DFT results

TmSbO4 in P21/c by DFT (r2SCAN) (remark: 4f levels left out) -> energy above the hull (EAH) 0.0 meV per atom, crystallographic density D_x 8.10 g/cm^3, ΔH_f (incl. SOC) -2.664 eV/atom
Ba2Au5Al in I4mm, #107 by DFT (r2SCAN) -> theoretical energy band gap 0.00 eV
KSr2AtO6 in R-3, #148 by DFT (r2SCAN) -> energy above the hull (EAH) 0.0 meV per atom, crystallographic density D_x 5.21 g/cm^3, ΔH_f (incl. SOC) -1.685 eV/atom
Ba8InSn2 in Immm by DFT (r2SCAN) -> bulk resistivity times mean free path along the axis where the product is largest 182 ×10⁻¹⁶ Ω m², transport spin polarisation 25 %
Sc2Ru2Ga in Immm, #71 by DFT (r2SCAN) -> Sc 3d orbital occupancy per atom 1.7, barycentre of the filled part of the Sc 3d band referenced to the Fermi energy -2.05 eV, Ru 4d orbital occupancy per atom 7.5, barycentre of the filled part of the Ru 4d band referenced to the Fermi energy -2.23 eV, Ga 4s orbital occupancy per atom 1.2, barycentre of the filled part of the Ga 4s band referenced to the Fermi energy -6.97 eV
BiCu3O2(SeO3)2Cl in Pmmn, #59 by r2SCAN+rVV10 shifted to the HSE06 gap -> threshold energy for direct absorption of 1 per micrometer 3.52 eV, theoretical excess of the optical onset over the energy gap 0.25 eV, threshold energy for direct absorption of 10 per micrometer 4.50 eV, direct optical absorption coefficient α at λ = 589 nm 0.00 per μm, limiting efficiency of a 0.5-micrometre-thick solar cell based on the direct absorption spectrum 1.1 %
Nb4AuC2Se in P-6m2, #187 by DFT (r2SCAN) -> bulk modulus 185 GPa
InSeF in C2/m by r2SCAN + spin-orbit coupling -> S_undoped(900 K) -384 μV/K
CeMn2Ge4O12 in P4/nbm, #125 by r2SCAN+U -> Ce 5d orbital occupancy per atom 1.4, occupied Ce 5d band centre relative to the VBM -4.63 eV, Ce 4f orbital occupancy per atom 0.8, occupied Ce 4f band centre relative to the VBM -2.89 eV, Mn 3d orbital occupancy per atom 5.1, occupied Mn 3d band centre relative to the VBM -2.50 eV
tetragonal PbTiO3(100) on orthorhombic LaAsTe(001) by r2SCAN+rVV10 -> ideal work of separation 1.39 J m⁻², minimum interfacial distance 2.52 Å, interfacial dipole -0.672 eV
Ba2GeS4 in P21/m, #11, positive charge carriers (holes) by HSE06 + spin-orbit coupling -> thermoelectric power (TEP) at 900 K with doping of 1e+18 per cubic centimetre 688 μV/K, thermoelectric power (TEP) at 900 K with doping of 1e+19 per cubic centimetre 490 μV/K
Zr2SnS2Se4 in P3m1, +2.4% uniaxial strain along [11-20] by MACE-MPA-0+D3(BJ) (machine-learned potential) -> energy difference ΔE with respect to the unstrained lattice 4.241 meV per atom, uniaxial stress (+ tensile, − compressive) 2.304 GPa
glassy (Ge0.61Ti0.39)O2 by r2SCAN+rVV10 (remark: a learned potential made the glass) -> mass density ρ_m 3.74 g/cm^3
Ge3S2Se4 in P-3m1, #164 by hybrid DFT (HSE06) (remark: doubtful) -> theoretical minimum direct band gap 0.884 eV
SnTaF7 in P21/m by DFT (r2SCAN) -> energy above the hull (EAH) 0.0 meV per atom, energy of cohesion 5.07 eV/atom, crystallographic density D_x 5.82 g/cm^3, ΔH_f (incl. SOC) -3.138 eV/atom
BiZnF5 in C2/c by DFT (r2SCAN) -> V/N 16.3 Å³ per atom
Tl(H2)(SH) in Pmc21, #26 by r2SCAN+rVV10 -> occupied S 3p band centre relative to the VBM -2.39 eV
Ca2MgFeSi4O12 in C2, #5 by r2SCAN+U and HSE06 -> ε(0) 8.7
MgPb2SnTe4 in C2/m, #12, at 3 GPa by DFT-PBEsol (remark: without LO-TO splitting) -> maximum zone-center phonon frequency (no LO-TO splitting) 200 cm⁻¹
Ba2Cu2HfSe5 in C2/m by r2SCAN + spin-orbit coupling (remark: The undoped crystal's own electrons and holes change the coefficient by 10 μV/K or more up to 10¹⁸ per cm³ at 300 K, up to 10¹⁹ at 600 K and up to 10²⁰ at 900 K, and the second set's often at heavier doping and lower temperature too. Those values, of which some even have their sign reversed, hang on the gap, and on giving electrons and holes the same relaxation time. r2SCAN usually makes a gap too narrow. HSE06 gives these bands a gap of 0.67 eV) -> S_undoped(300 K) -92 μV/K, S_undoped(600 K) -82 μV/K, S_undoped(900 K) -70 μV/K
YbNiIn2 in Cmcm, #63 by DFT (r2SCAN) -> optical absorption per unit volume of a small spherical particle in water between 400 and 700 nm 16 μm²/μm³, optical absorption per unit volume of a small spherical particle in water between 700 and 1350 nm 6.5 μm²/μm³
Ba3ZnO in Pm-3m, #221 by DFT-PBEsol -> ν_H 0.313, speed of sound (longitudinal, polycrystalline) 3.150 km/s, transverse acoustic velocity v_T in polycrystalline form 1.642 km/s, Debye temperature from elastic wave velocities 174.2 K
Y2MgSnN in P4/mmm, #123 by DFT (r2SCAN) -> bare Drude plasma energy 3.72 eV, minimum principal-axis bare plasma energy ħω_p,min 3.67 eV, lowest volume plasmon energy E_p 14.09 eV, total solar absorptance of an opaque surface 57 %, T_lum (film thickness 10 nm) 32 %, spectral width of the hyperbolic regime 0.00 eV
MgNb2O6 in Pbcn, at 600 K by DFT (r2SCAN) -> third- to second-order force ratio F_3/F_2 in percent at classical thermal displacements 20, percent of heat-carrying phonon scattering due to four-phonon processes 7, percentage contribution of tunneling to thermal conductivity 27